DFT results

PBE+U run on trigonal CoBa3Ge5O14 (P321, No. 150) finished: cell volume = 343.8 Å³, number of formula units Z = 1, volume per atom = 14.95 Å³
rev-vdW-DF2 run on trigonal B2NP (P3m1, No. 156) finished: cell volume = 131.0 Å³, number of atoms in the cell = 12
DFT-PBE run on beta-HgAg2I4 finished: cell volume (14 atoms) = 563.9 Å³
DFT-r2SCAN run on cubic cesium rubidium sulfide CsRbS (F-43m, No. 216) finished: cell volume = 508.7 Å³, number of atoms in the cell = 12
r²SCAN+U run on monoclinic iron titanium oxide FeTiO3 (Cc, No. 9) finished: cell volume (Z = 8) = 428.8 Å³
DFT-r2SCAN run on fct PtFe finished: cell volume (2 atoms) = 27.80 Å³
DFT-PBEsol run on LiAgTe (Cmme) finished: cell volume = 316.6 Å³, number of atoms in the cell = 12
DFT-r2SCAN run on tetragonal In4Sc6Y2Sr2O3 (I4/mmm, No. 139) finished: cell volume (34 atoms) = 741.9 Å³, volume per atom = 21.82 Å³
DFT-r2SCAN run on La5ThIn2 (P4/mmm) finished: cell volume = 258.0 Å³, number of atoms in the cell = 8
PBEsol+D3 run on BaSr2Ca2Te5 (C2/m) finished: cell volume (20 atoms) = 692.9 Å³
DFT-r2SCAN run on TaMo2 (Fmmm) finished: cell volume = 196.0 Å³, number of atoms in the cell = 12, volume per atom = 16.33 Å³
DFT-HSE06 run on tetragonal lanthanum bismuth thorium oxide LaBiThO2 (I4mm, No. 107) finished: cell volume = 217.0 Å³, number of atoms in the cell = 10